BaCu6Si2 (space group P4/mmm) by r²SCAN → energy of formation -0.13 eV per atom
LiNbO3-type zinc metatitanate (space group R3c), Ti-site W, on 1 of 8 sublattice sites by r²SCAN (remark: doubtful: two programs disagree under PBEsol) → largest spin moment on one atom 1.143 μB
Na3Dy2AcTe6 (space group C2/m) by r²SCAN+rVV10 → electron mass (along b) 0.41 m_e, electron mass (at 4° from the normal to the bc plane) 0.44 m_e, electron mass (at 4° from c) 0.60 m_e
tungsten telluride (WTe2) (space group P-6m2) by r²SCAN + spin-orbit coupling (remark: The undoped crystal's own electrons and holes change the coefficient by 10 μV/K or more up to 10¹⁹ per cm³ at 900 K, and the second set's often at heavier doping and lower temperature too. Those values hang on the gap, and on giving electrons and holes the same relaxation time. r2SCAN usually makes a gap too narrow) → undoped Seebeck coefficient (600 K) -60 μV/K, undoped Seebeck coefficient (900 K) -74 μV/K